Simulation summary

formula	symmetry	case	method	remark	result
C1 Mg1 Zr3	Cmcm	-	DFT-r2SCAN	-	unscreened Drude plasma frequency ħω_p 2.87 eV; smallest eigenvalue of the unscreened plasma frequency tensor 1.91 eV; first (lowest) plasmon energy 16.24 eV; negative of the ratio of the real to the imaginary part of the permittivity at 633 nm 0.16; solar absorptivity of the opaque material 48 %; daylight transmission at 10 nm thickness 37 %
Co1 Sn2 Y1	Immm	-	DFT-r2SCAN	-	CIE 1976 lightness 74; CIELAB a* 0.00; CIE 1976 b* coordinate 1; chroma in the CIE L*a*b* colour space 1
Al3 Ni1 Y4	P4/mmm	-	DFT-r2SCAN	-	ρλ along the worst axis 46.3 ×10⁻¹⁶ Ω m²
defect chalcopyrite zinc gallium telluride	I-4	point defect V_Ga, Wyckoff site 2b, x = 0, y = 0, z = 0.5	DFT-HSE06	further charges may be stable	(-1/-2) charge transition level above the VBM 0.87 eV; (-1/-2) charge transition level below the CBM 0.93 eV; (-2/-3) charge transition level above the VBM 1.21 eV; (-2/-3) charge transition level below the CBM 0.59 eV
ordered Ba0.5Ca0.5Pd5	Pmmm	-	DFT-r2SCAN	-	N_5d(E_F) of Ba in states/(eV·Ba atom) 0.20; N_3d(E_F) of Ca in states/(eV·Ca atom) 0.14; N_4d(E_F) of Pd in states/(eV·Pd atom) 0.92
Al1 N3 Sc2	Pmn21	-	DFT-r2SCAN	-	cell volume per atom 11.3 Å³ per atom
ordered Hf0.5Zr0.5O2	P21/c	electron carriers	r2SCAN + SOC	-	maximum S²σ/τ at room temperature 29 ×10¹⁰ W/(m K² s); maximum S²σ/τ at 600 K 77 ×10¹⁰ W/(m K² s); maximum S²σ/τ at 900 K 110 ×10¹⁰ W/(m K² s)
1T-SnSe2	P-3m1	(10-13) surface, ending in Se over Se, Sn and Se	r2SCAN+rVV10	-	tensile surface stress τ averaged over in-plane directions 0.4 N/m
Y2Co3Ni	R-3m	-	DFT-r2SCAN	-	plasma frequency ω_p 2.86 eV; rms electron group velocity at E_F 4.10 ×10⁵ m/s; bulk resistivity × electron mean free path 26.3 ×10⁻¹⁶ Ω m²; plasma frequency along the direction where it is lowest 2.52 eV; highest plasma frequency ω_p in any direction 3.01 eV; product of resistivity and electron mean free path along the most favourable axis 22.7 ×10⁻¹⁶ Ω m²
Cl6 Hg3 Se2 Zr1	P21/c	-	r2SCAN+rVV10	-	band gap pressure coefficient -52.0 meV/GPa; calculated band gap volume deformation potential 1.24 eV; bulk modulus 23.8 GPa
O9 V2 Zn4	P21	-	r2SCAN+U	without LO-TO splitting	highest phonon wavenumber at q = 0 (without LO–TO splitting) 971 cm⁻¹
Al9Si2O16(BO3)	Cm	-	DFT-r2SCAN	signs depend on the cell's orientation	Pockels tensor component r21 -0.14 pm/V; Pockels tensor component r53 -0.12 pm/V; Pockels tensor component r51 -0.08 pm/V; Pockels tensor component r23 -0.06 pm/V